Computed values

ZrSc3Cs3Te8 (space group R-3m, #166) / r²SCAN+rVV10 / 5p-projected electron count per Cs site in the occupied bands 6.0 / band center ε_5p − E_VBM of occupied Cs states -9.31 eV / 3d-projected electron count per Sc site in the occupied bands 1.7 / 4d-projected electron count per Zr site in the occupied bands 2.7 / 5s-projected electron count per Te site in the occupied bands 1.8 / band center ε_5s − E_VBM of occupied Te states -10.74 eV
AlGa2Au4La (space group R-3m, #166) / r2SCAN meta-GGA / 5d-projected electron count per La site in the occupied bands 2.2 / La 5d-band center vs. EF (occupied states) -2.57 eV / 4f-projected electron count per La site in the occupied bands 0.2 / La 4f-band center vs. EF (occupied states) -2.18 eV / 5d-projected electron count per Au site in the occupied bands 9.6 / Au 5d-band center vs. EF (occupied states) -5.28 eV
CuPt6Rh2 (space group C2/m, #12) / r2SCAN meta-GGA / 4d-projected electron count per Rh site in the occupied bands 8.2 / Rh 4d-band center vs. EF (occupied states) -2.72 eV / 5d-projected electron count per Pt site in the occupied bands 8.9 / Pt 5d-band center vs. EF (occupied states) -3.54 eV / 3d-projected electron count per Cu site in the occupied bands 9.7 / Cu 3d-band center vs. EF (occupied states) -2.41 eV
Sc5SiTe5 (space group C2/m, #12) / r²SCAN+rVV10 / 5p-projected electron count per Te site in the occupied bands 4.6 / Te 5p-band center vs. EF (occupied states) -3.51 eV
CuY6Te2 (space group P-62m, #189) / r²SCAN+rVV10 / 4d-projected electron count per Y site in the occupied bands 2.2 / Y 4d-band center vs. EF (occupied states) -1.57 eV / 3d-projected electron count per Cu site in the occupied bands 9.6 / Cu 3d-band center vs. EF (occupied states) -3.41 eV / 5s-projected electron count per Te site in the occupied bands 1.6 / Te 5s-band center vs. EF (occupied states) -12.56 eV
Ga2InSr2 (space group P4/mbm, #127) / r2SCAN meta-GGA / 5s-projected electron count per In site in the occupied bands 1.2 / In 5s-band center vs. EF (occupied states) -5.20 eV / 5p-projected electron count per In site in the occupied bands 2.5 / In 5p-band center vs. EF (occupied states) -1.77 eV / 4s-projected electron count per Ga site in the occupied bands 1.4 / Ga 4s-band center vs. EF (occupied states) -5.89 eV
Rh3MgY2Ge4 (space group P-4m2, #115) / r2SCAN meta-GGA / 4d-projected electron count per Y site in the occupied bands 2.0 / Y 4d-band center vs. EF (occupied states) -2.38 eV / 4d-projected electron count per Rh site in the occupied bands 8.4 / Rh 4d-band center vs. EF (occupied states) -2.75 eV / 4s-projected electron count per Ge site in the occupied bands 1.4 / Ge 4s-band center vs. EF (occupied states) -9.18 eV
La2Co2Al (space group C2/c) / r2SCAN meta-GGA / 3p-projected electron count per Al site in the occupied bands 2.2 / Al 3p-band center vs. EF (occupied states) -2.07 eV
AuPt2V (space group P4/mmm, #123) / r2SCAN meta-GGA / 3d-projected electron count per V site in the occupied bands 3.8 / V 3d-band center vs. EF (occupied states) -2.19 eV / 5d-projected electron count per Pt site in the occupied bands 9.0 / Pt 5d-band center vs. EF (occupied states) -3.65 eV / 5d-projected electron count per Au site in the occupied bands 9.7 / Au 5d-band center vs. EF (occupied states) -4.33 eV
PdCoCa2N (space group P4/mmm, #123) / r2SCAN meta-GGA / 3d-projected electron count per Co site in the occupied bands 7.7 / Co 3d-band center vs. EF (occupied states) -2.43 eV / 4d-projected electron count per Pd site in the occupied bands 9.7 / Pd 4d-band center vs. EF (occupied states) -2.50 eV / 2p-projected electron count per N site in the occupied bands 4.5 / N 2p-band center vs. EF (occupied states) -4.38 eV
FeN4H10S2O8 (space group P-1, #2) / r²SCAN+U+rVV10 / 3p-projected electron count per S site in the occupied bands 1.2 / band center ε_3p − E_VBM of occupied S states -7.52 eV / 2p-projected electron count per O site in the occupied bands 4.9 / band center ε_2p − E_VBM of occupied O states -4.31 eV
CuPaP2 (space group I4/mmm, #139) / r2SCAN meta-GGA / 6d-projected electron count per Pa site in the occupied bands 3.1 / 5f-projected electron count per Pa site in the occupied bands 1.9 / Pa 5f-band center vs. EF (occupied states) -1.68 eV / 3d-projected electron count per Cu site in the occupied bands 9.7 / Cu 3d-band center vs. EF (occupied states) -4.17 eV / 3p-projected electron count per P site in the occupied bands 3.4